Computed values

r2SCAN predicts that Sc3As2S [Immm] has a percent change in lattice parameter a per 1% change in volume of 0.33, a percent change in lattice parameter b per 1% change in volume of 0.33 and a percentage change in lattice constant c for a volume change of 1% of 0.34.
r2SCAN gives La2Ir3Ge5 (lanthanum iridium germanide) [Ibam] an interband ε2 at 0.5 eV of 56, an interband ε2 at 0.75 eV of 29, an interband ε2 at 1 eV of 22, an interband ε2 at 1.25 eV of 27, an interband ε2 at 1.5 eV of 18 and an interband ε2 at 2 eV of 15.